Computed values

compound	space group	theory	Em (Cu_i, lowest-barrier path, HSE06) [eV]
La2Sn2O7	Fd-3m	HSE06 (on a learned potential's structures, which DFT didn't relax again where its forces were small, with any size correction from that potential's own relaxations, and in HSE06's lattice)	1.751